* 0.5-µm-thick AlInAs2 doped at 5×10¹⁶ cm⁻³: PBE phonon scattering with HSE06-matched bands in an energy-diffusion equation e⁻ drift velocity at breakdown 0.516 10⁷ cm/s